First-principles data

Formula & Symmetry & System & Functional & Remark & Result \\
\hline
Zn$_{3}$Pt$_{2}$NiLa$_{3}$ & P$\bar{6}$2m & - & r²SCAN & - & position of the reflectivity dip 390 nm; reflectance at the local minimum of the reflection spectrum 41 % \\
C6H14N4 & C2/c & - & r2SCAN+rVV10 & - & effective hole mass parallel to b 3.6 m_0; effective mass of holes at 15° to the ab-plane normal 4.3 m_0; hole eff. mass (15° from a) 5.1 m_0 \\
La$_{2}$LiHO$_{3}$ & Immm & - & r²SCAN & - & constant-volume specific heat capacity at 298 K 0.392 J/(g K) \\
(110) Ag$_{4}$Sc$_{3}$ surface & I4/mmm & top layer Ag4Sc3, then Ag4Sc3 & r²SCAN & - & E$_{vac}$ − E$_{F}$ 3.9 eV \\
VTa$_{5}$ & Cmmm & +1.5% biaxial strain in the (010) plane & r²SCAN & - & mean atomic volume 18 Å³ per atom \\
Sr2Ir4GaSn3 & P-4m2 & - & r²SCAN & - & density of electronic states at ε$_{F}$ 0.42 per eV per atom \\
(010) NdTe$_{3}$ surface & Cmcm & top layer 2 Te, then Nd & r2SCAN+rVV10 & - & E$_{vac}$ − E$_{F}$ 5.1 eV \\
Cu$_{0.65}$Ag$_{0.35}$GaTe$_{2}$ & I$\bar{4}$2d & disordered solid solution & HSE06 & - & gap from the valence-band maximum to the conduction-band edge at zone-boundary k = (0.5, 0.5, 0) 1.59 eV \\
ZrScN$_{2}$ & P4/mmm & - & r²SCAN & - & T$_{lum}$ (film thickness 10 nm) 91 %; energy width ΔE of the hyperbolic window 0.00 eV; mean imaginary part of the interband dielectric function from 800 to 2500 nm 0.74 \\
In$_{2}$ScNaF$_{6}$ & R3m & - & r²SCAN & - & enthalpy of formation -3.0 eV/atom \\
GaMnTa & Imma & - & r²SCAN & - & mean atomic volume 15 Å³ per atom \\
Y$_{3}$SrSe$_{4}$ & Cmmm & - & r2SCAN+rVV10 & - & ε$_{2}$ at 0.5 eV excluding the intraband (Drude) term 33; ε$_{2}$ at 0.75 eV excluding the intraband (Drude) term 9.2; ε$_{2}$ at 1 eV excluding the intraband (Drude) term 3.4; ε$_{2}$ at 1.25 eV excluding the intraband (Drude) term 2.0; ε$_{2}$ at 1.5 eV excluding the intraband (Drude) term 1.6; ε$_{2}$ at 2 eV excluding the intraband (Drude) term 1.4 \\
ScSiTe3 & P-31m & Br on Te's site & r2SCAN+rVV10 with HSE06 band edges & - & (+/−) defect level above the top of the valence band 1.02 eV; (+/−) defect level below the bottom of the conduction band 0.22 eV \\
Ag$_{2}$SrGeSe$_{2}$S$_{2}$ & C2 & - & r²SCAN & - & wavenumber of the most intense infrared band 378 1/cm; IR intensity of the most intense mode 346 km/mol; sum of infrared (IR) band intensities 1670 km/mol; maximum polar LO phonon wavenumber 397 1/cm \\
H as an interstitial at the interface of TiN(001) on Si(001) & - & 1.35×10¹⁴ per cm² & HSE06 & the contact is strongly strained; an idealized interface; the same calculation in r2SCAN failed its lab check & segregation energy relative to bulk silicon -1.99 eV; segregation energy from bulk TiN -2.32 eV; E(impurity in TiN) − E(impurity in Si) 0.33 eV \\
TaHfSe$_{2}$Te$_{2}$ & P2/m & - & r2SCAN+D3(BJ) & - & enthalpy of formation -0.9 eV/atom \\